Calculated properties

* V₃ZnLi₂O₈ (R3, No. 146): r²SCAN+U heat of formation -2.36 eV atom⁻¹
* PtPaP (P6₃/mmc, No. 194): DFT-PBEsol heat of formation -1.15 eV atom⁻¹